Ti₄C₂AsSe in P-6m2, #187 / RPA@PBEsol (remark: doubtful: it includes the strain energy of another functional's geometry) / energy of formation: -1.06 eV per atom
ScGaSiO₅ in Pnma, #62 / r²SCAN / energy of formation: -2.97 eV per atom
BaIn₂Al in Cmcm, #63 / r²SCAN / energy of formation: -0.39 eV per atom
Rb2CeNpN4 in P2/m / r²SCAN / energy of formation: -1.02 eV per atom
GdAl₂ in Fd-3m, #227 / HSEsol / energy of formation: -0.59 eV per atom
C₆H₁₈HgMnN₄Sb₂Se₅ in P-1, #2 / r²SCAN+rVV10 / energy of formation: -0.24 eV per atom
CaTaIr₂Al in I-4m2, #119 / PET-OMat-S (machine-learned potential) / energy of formation: -0.67 eV per atom
Sr₂SnS₃F₂ in Pnma, #62 / vdW-DF3-opt2 / energy of formation: -2.32 eV per atom
hexagonal Na₃P / r²SCAN / energy of formation: -0.47 eV per atom [observed: formation enthalpy = -32 kcal/mol, or -0.347 eV/atom (Na3As type)]
Ti4In2C in I41/amd / r²SCAN / energy of formation: -0.52 eV per atom
CaSn2O5 in Cmcm / r²SCAN / energy of formation: -2.17 eV per atom
BaInAsO in Pmc21 / r²SCAN+rVV10 / energy of formation: -1.53 eV per atom